Simulation summary

Mg₄CuSe₅ in Immm, #71 by PBEsol+DMFT => max. long-lived d moment (PM state) 0.038 μB, maximum instantaneous local moment of a d shell 0.427 μB, effective mass enhancement 1.014
SnPtS₂Se₂ in P-3m1, #164, +2% (0001) biaxial strain by r2SCAN+rVV10 => calculated smallest direct gap 1.117 eV